Computed values

1. HgUO3 [Pm-3m]: r2SCAN+D4 cell volume V 77.25 Å³, number of atoms in the cell 5
2. Mg4P2ClI [R-3m]: PBEsol cell volume V (hexagonal axes) 516.0 Å³, number of formula units Z 3
3. Cu2HgSnS2Te2 [C2]: r2SCAN cell volume V (Z = 2) 408.4 Å³
4. AuCl2 [P-1]: r2SCAN+rVV10 cell volume V (12 atoms) 296.4 Å³
5. Ba2OTe [P4/nmm]: PBEsol cell volume V 251.1 Å³, number of formula units Z 2, volume per atom 31.39 Å³
6. ScPd4Ga3 [R3]: revTPSS cell volume V (hexagonal axes, 24 atoms) 363.4 Å³, volume per atom 15.14 Å³
7. Pd6NiAl [P4/mmm]: r2SCAN cell volume V 113.7 Å³, number of atoms in the cell 8
8. Rh10NiPt [I4/mmm]: vdW-DF2 cell volume V 365.7 Å³, number of atoms in the cell 24